[r2SCAN+rVV10] CdAs2 (No. 92), T/K = 300: a-axis lattice thermal conductivity of a single 100 nm grain = 1.8 W m-1 K-1, b-axis lattice thermal conductivity of a single 100 nm grain = 1.8 W m-1 K-1, lattice thermal conductivity along the c axis within a single 100 nm grain = 1.6 W m-1 K-1
[r²SCAN] bridgmanite (MgSiO3) (Pnma), at 300 K: a-axis lattice thermal conductivity of a single 100 nm grain = 9.9 W m-1 K-1, b-axis lattice thermal conductivity of a single 100 nm grain = 10 W m-1 K-1, lattice thermal conductivity along the c axis within a single 100 nm grain = 10 W m-1 K-1
[r²SCAN] CuMg5O6 (C2/m), at 300 K: a-axis lattice thermal conductivity of a single 100 nm grain = 7.5 W m-1 K-1, b-axis lattice thermal conductivity of a single 100 nm grain = 8.3 W m-1 K-1, lattice thermal conductivity along the c axis within a single 100 nm grain = 7.3 W m-1 K-1
[r2SCAN+U] MnGaAlO4 (No. 63), T/K = 300: a-axis lattice thermal conductivity of a single 100 nm grain = 7.1 W m-1 K-1, b-axis lattice thermal conductivity of a single 100 nm grain = 6.0 W m-1 K-1, lattice thermal conductivity along the c axis within a single 100 nm grain = 14 W m-1 K-1
[r²SCAN] LaAgOTe (P4/nmm), at 300 K: a-axis lattice thermal conductivity of a single 100 nm grain = 1.6 W m-1 K-1, b-axis lattice thermal conductivity of a single 100 nm grain = 1.6 W m-1 K-1, lattice thermal conductivity along the c axis within a single 100 nm grain = 0.46 W m-1 K-1
[r²SCAN] BaVS3 (Cc), at 300 K: a-axis lattice thermal conductivity of a single 100 nm grain = 0.68 W m-1 K-1, b-axis lattice thermal conductivity of a single 100 nm grain = 0.69 W m-1 K-1, lattice thermal conductivity along the c axis within a single 100 nm grain = 1.6 W m-1 K-1
[r2SCAN+rVV10] Cs3InS3 (No. 12), T/K = 300: a-axis lattice thermal conductivity of a single 100 nm grain = 0.50 W m-1 K-1, b-axis lattice thermal conductivity of a single 100 nm grain = 0.34 W m-1 K-1, lattice thermal conductivity along the c axis within a single 100 nm grain = 0.52 W m-1 K-1
[r2SCAN+rVV10] Cd4SeS3 (No. 160), T/K = 300: a-axis lattice thermal conductivity of a single 100 nm grain = 3.8 W m-1 K-1, b-axis lattice thermal conductivity of a single 100 nm grain = 3.8 W m-1 K-1, lattice thermal conductivity along the c axis within a single 100 nm grain = 2.5 W m-1 K-1